With HSE06 + spin-orbit coupling, we obtain for the junction between GaP and Al0.75In0.25P on Al0.75In0.25P(110) an electron barrier from GaP into Al0.75In0.25P of -0.327 eV, a hole barrier from GaP into Al0.75In0.25P of 0.493 eV, a calculated energy gap of GaP of 2.039 eV and a calculated energy gap of Al0.75In0.25P of 2.205 eV.

Calculations on C<sub>4</sub>H<sub>8</sub>ClCuOS (No. 14) with r2SCAN+rVV10 yield an O quadrupolar coupling constant C<sub>Q</sub> (absolute value) of 11.4 MHz, a highest NQR transition frequency for O of 3.06 MHz, an electric field gradient V<sub>zz</sub> at S of -16.9 ×10²¹ V/m², a quadrupole asymmetry parameter for sulfur of 0.60, a S quadrupolar coupling constant C<sub>Q</sub> (absolute value) of 28.4 MHz and a highest NQR transition frequency for S of 15.0 MHz.